Simulation summary

## K₂TlAcO₄ (No. 10)
r²SCAN results
electric field gradient (EFG) Vzz at thallium nuclei: 11.8 ×10²¹ V/m²
η of the EFG at Tl: 0.33
electric field gradient (EFG) Vzz at actinium nuclei: 39.6 ×10²¹ V/m²
η of the EFG at Ac: 0.32

## KHgBrF₂ (No. 11)
r2SCAN+rVV10 results
electric field gradient (EFG) Vzz at potassium nuclei: 1.97 ×10²¹ V/m²
η of the EFG at K: 0.57
absolute value of the nuclear quadrupole coupling constant of potassium: 2.87 MHz
highest NQR transition frequency for K: 1.51 MHz
electric field gradient (EFG) Vzz at bromine nuclei: 38.4 ×10²¹ V/m²
η of the EFG at Br: 0.00

## LaFeGe₃ (No. 65)
r²SCAN results
electric field gradient (EFG) Vzz at lanthanum nuclei: -1.61 ×10²¹ V/m²
η of the EFG at La: 0.01
absolute value of the nuclear quadrupole coupling constant of lanthanum: 8.03 MHz
highest NQR transition frequency for La: 1.72 MHz
electric field gradient (EFG) Vzz at iron nuclei: -1.34 ×10²¹ V/m²
η of the EFG at Fe: 0.61

## Sr₂HfCl₈ (No. 12)
r2SCAN+rVV10 results
electric field gradient (EFG) Vzz at strontium nuclei: -3.84 ×10²¹ V/m²
η of the EFG at Sr: 0.61
absolute value of the nuclear quadrupole coupling constant of strontium: 28.3 MHz
highest NQR transition frequency for Sr: 4.57 MHz
electric field gradient (EFG) Vzz at hafnium nuclei: -15.0 ×10²¹ V/m²
η of the EFG at Hf: 0.18

## CoGaIO₆ (No. 163)
r²SCAN results
electric field gradient (EFG) Vzz at cobalt nuclei: 9.40 ×10²¹ V/m²
η of the EFG at Co: 0.00
absolute value of the nuclear quadrupole coupling constant of cobalt: 95.4 MHz
highest NQR transition frequency for Co: 20.4 MHz
electric field gradient (EFG) Vzz at gallium nuclei: 2.77 ×10²¹ V/m²
η of the EFG at Ga: 0.00

## MgRuPtGa (No. 47)
r²SCAN results
electric field gradient (EFG) Vzz at magnesium nuclei: -0.70 ×10²¹ V/m²
η of the EFG at Mg: 0.98
absolute value of the nuclear quadrupole coupling constant of magnesium: 3.37 MHz
highest NQR transition frequency for Mg: 0.894 MHz
electric field gradient (EFG) Vzz at ruthenium nuclei: 2.65 ×10²¹ V/m²

## CaNi₉Zn₂ (No. 127)
r²SCAN results
electric field gradient (EFG) Vzz at calcium nuclei: -1.46 ×10²¹ V/m²
η of the EFG at Ca: 0.00
absolute value of the nuclear quadrupole coupling constant of calcium: 1.44 MHz
highest NQR transition frequency for Ca: 0.309 MHz
electric field gradient (EFG) Vzz at zinc nuclei: 1.16 ×10²¹ V/m²
η of the EFG at Zn: 0.79

## ZrAgB (No. 63)
r²SCAN results
electric field gradient (EFG) Vzz at zirconium nuclei: 3.06 ×10²¹ V/m²
η of the EFG at Zr: 0.62
absolute value of the nuclear quadrupole coupling constant of zirconium: 13.0 MHz
highest NQR transition frequency for Zr: 3.67 MHz
electric field gradient (EFG) Vzz at silver nuclei: -0.65 ×10²¹ V/m²
η of the EFG at Ag: 0.95

## CaHfTaIr₂ (No. 119)
r²SCAN results
electric field gradient (EFG) Vzz at calcium nuclei: 1.70 ×10²¹ V/m²
η of the EFG at Ca: 0.00
absolute value of the nuclear quadrupole coupling constant of calcium: 1.68 MHz
highest NQR transition frequency for Ca: 0.360 MHz
η of the EFG at Hf: 0.00

## Ba2HoRuO6 (Fm-3m)
r²SCAN results
electric field gradient (EFG) Vzz at barium nuclei: 0.179 ×10²¹ V/m²
η of the EFG at Ba: 0.00
absolute value of the nuclear quadrupole coupling constant of barium: 1.02 MHz
highest NQR transition frequency for Ba: 0.510 MHz
electric field gradient (EFG) Vzz at ruthenium nuclei: 0.00 ×10²¹ V/m²
electric field gradient (EFG) Vzz at oxygen nuclei: 5.20 ×10²¹ V/m²

## ZrCoAl4 (Pmma)
r²SCAN results
electric field gradient (EFG) Vzz at zirconium nuclei: 6.48 ×10²¹ V/m²
η of the EFG at Zr: 0.42
absolute value of the nuclear quadrupole coupling constant of zirconium: 27.6 MHz
highest NQR transition frequency for Zr: 8.02 MHz
electric field gradient (EFG) Vzz at cobalt nuclei: -2.43 ×10²¹ V/m²
η of the EFG at Co: 0.86

## Hf4Ti2Al3C3 (C2/c)
r²SCAN results
electric field gradient (EFG) Vzz at titanium nuclei: 2.25 ×10²¹ V/m²
η of the EFG at Ti: 0.13
absolute value of the nuclear quadrupole coupling constant of titanium: 13.4 MHz
highest NQR transition frequency for Ti: 2.87 MHz

## Mg₁₄NiCoO₁₆ (No. 123)
r2SCAN+U results
electric field gradient (EFG) Vzz at nickel nuclei: 0.33 ×10²¹ V/m²
η of the EFG at Ni: 0.00
absolute value of the nuclear quadrupole coupling constant of nickel: 1.28 MHz
highest NQR transition frequency for Ni: 0.638 MHz
electric field gradient (EFG) Vzz at cobalt nuclei: 10.8 ×10²¹ V/m²
η of the EFG at Co: 0.11

## YTiSi₂O₇ (No. 5)
r2SCAN+U results
electric field gradient (EFG) Vzz at yttrium nuclei: 12.7 ×10²¹ V/m²
η of the EFG at Y: 0.75
electric field gradient (EFG) Vzz at titanium nuclei: 4.69 ×10²¹ V/m²
η of the EFG at Ti: 0.04
absolute value of the nuclear quadrupole coupling constant of titanium: 28.0 MHz
highest NQR transition frequency for Ti: 6.00 MHz

## Y3Pd2Zn9 (Immm)
r²SCAN results
electric field gradient (EFG) Vzz at palladium nuclei: 6.07 ×10²¹ V/m²
η of the EFG at Pd: 0.82
absolute value of the nuclear quadrupole coupling constant of palladium: 96.8 MHz
highest NQR transition frequency for Pd: 26.4 MHz

## RbLaCr₂O₈ (No. 126)
r²SCAN results
electric field gradient (EFG) Vzz at oxygen nuclei: 3.64 ×10²¹ V/m²
η of the EFG at O: 0.21
absolute value of the nuclear quadrupole coupling constant of oxygen: 2.25 MHz
highest NQR transition frequency for O: 0.670 MHz

## HfTi₃Bi₂ (No. 12)
r²SCAN results
electric field gradient (EFG) Vzz at hafnium nuclei: -18.7 ×10²¹ V/m²
η of the EFG at Hf: 0.53
absolute value of the nuclear quadrupole coupling constant of hafnium: 1524 MHz
highest NQR transition frequency for Hf: 317 MHz

## CrRh₄CuAl₂ (No. 123)
r²SCAN results
electric field gradient (EFG) Vzz at copper nuclei: 0.32 ×10²¹ V/m²
η of the EFG at Cu: 0.01
absolute value of the nuclear quadrupole coupling constant of copper: 1.68 MHz
highest NQR transition frequency for Cu: 0.839 MHz

## Sc₄InSbO (No. 63)
r²SCAN results
electric field gradient (EFG) Vzz at indium nuclei: -2.58 ×10²¹ V/m²
η of the EFG at In: 0.14
absolute value of the nuclear quadrupole coupling constant of indium: 48.1 MHz
highest NQR transition frequency for In: 8.01 MHz
electric field gradient (EFG) Vzz at antimony nuclei: -3.46 ×10²¹ V/m²
η of the EFG at Sb: 0.10

## V3AsO9 (Cc)
r²SCAN results
electric field gradient (EFG) Vzz at arsenic nuclei: -24.6 ×10²¹ V/m²
η of the EFG at As: 0.07
absolute value of the nuclear quadrupole coupling constant of arsenic: 185 MHz
highest NQR transition frequency for As: 92.7 MHz

## ScMg₅Rh₆ (No. 65)
r²SCAN results
electric field gradient (EFG) Vzz at scandium nuclei: 0.02 ×10²¹ V/m²

## YZr₂Cu₄Ge₄ (No. 71)
r²SCAN results
electric field gradient (EFG) Vzz at copper nuclei: -1.19 ×10²¹ V/m²
η of the EFG at Cu: 0.66
absolute value of the nuclear quadrupole coupling constant of copper: 6.33 MHz
highest NQR transition frequency for Cu: 3.38 MHz

## Ti4NbAl3 (P4/mmm)
r²SCAN results
electric field gradient (EFG) Vzz at titanium nuclei: -2.15 ×10²¹ V/m²
η of the EFG at Ti: 0.63
absolute value of the nuclear quadrupole coupling constant of titanium: 12.8 MHz
highest NQR transition frequency for Ti: 2.63 MHz
electric field gradient (EFG) Vzz at niobium nuclei: 5.64 ×10²¹ V/m²
η of the EFG at Nb: 0.00

## CsK₂CuS₂ (No. 58)
r2SCAN+rVV10 results
electric field gradient (EFG) Vzz at sulfur nuclei: 4.09 ×10²¹ V/m²
η of the EFG at S: 0.08
absolute value of the nuclear quadrupole coupling constant of sulfur: 6.86 MHz
highest NQR transition frequency for S: 3.43 MHz

## Eu5Rh2 (C2/c)
r²SCAN results
electric field gradient (EFG) Vzz at rhodium nuclei: 3.26 ×10²¹ V/m²
η of the EFG at Rh: 0.67

## La₃NiPt₂Sn₃ (No. 189)
r²SCAN results
electric field gradient (EFG) Vzz at lanthanum nuclei: -4.83 ×10²¹ V/m²
η of the EFG at La: 0.49
absolute value of the nuclear quadrupole coupling constant of lanthanum: 24.0 MHz
highest NQR transition frequency for La: 5.02 MHz
electric field gradient (EFG) Vzz at nickel nuclei: 2.82 ×10²¹ V/m²
η of the EFG at Ni: 0.00

## SrCu2BS4 (I-42m)
r²SCAN results
electric field gradient (EFG) Vzz at sulfur nuclei: -10.7 ×10²¹ V/m²
η of the EFG at S: 0.35
absolute value of the nuclear quadrupole coupling constant of sulfur: 18.0 MHz
highest NQR transition frequency for S: 9.17 MHz

## LaAu₉Sn₂ (No. 166)
r²SCAN results
electric field gradient (EFG) Vzz at lanthanum nuclei: 11.0 ×10²¹ V/m²
η of the EFG at La: 0.00
absolute value of the nuclear quadrupole coupling constant of lanthanum: 54.8 MHz
highest NQR transition frequency for La: 11.8 MHz
electric field gradient (EFG) Vzz at tin nuclei: -3.02 ×10²¹ V/m²
η of the EFG at Sn: 0.00

## Y₄Ru₂Au (No. 166)
r²SCAN results
electric field gradient (EFG) Vzz at ruthenium nuclei: 0.43 ×10²¹ V/m²
η of the EFG at Ru: 0.00
absolute value of the nuclear quadrupole coupling constant of ruthenium: 4.84 MHz
highest NQR transition frequency for Ru: 1.45 MHz

## ScPSe₂S₂ (No. 2)
r2SCAN+rVV10 results
electric field gradient (EFG) Vzz at scandium nuclei: -1.68 ×10²¹ V/m²
η of the EFG at Sc: 0.62
absolute value of the nuclear quadrupole coupling constant of scandium: 8.93 MHz
highest NQR transition frequency for Sc: 1.84 MHz
electric field gradient (EFG) Vzz at phosphorus nuclei: -1.53 ×10²¹ V/m²
η of the EFG at P: 0.38

## gallium tantalate (No. 12)
r²SCAN results
electric field gradient (EFG) Vzz at gallium nuclei: 3.69 ×10²¹ V/m²
η of the EFG at Ga: 0.23
absolute value of the nuclear quadrupole coupling constant of gallium: 15.3 MHz
highest NQR transition frequency for Ga: 7.69 MHz
electric field gradient (EFG) Vzz at tantalum nuclei: 18.8 ×10²¹ V/m²
η of the EFG at Ta: 0.89

## K₂MgZr₂S₆ (No. 12)
r2SCAN+rVV10 results
electric field gradient (EFG) Vzz at potassium nuclei: -2.27 ×10²¹ V/m²
η of the EFG at K: 0.08
absolute value of the nuclear quadrupole coupling constant of potassium: 3.31 MHz
highest NQR transition frequency for K: 1.66 MHz
electric field gradient (EFG) Vzz at magnesium nuclei: -0.118 ×10²¹ V/m²
η of the EFG at Mg: 0.33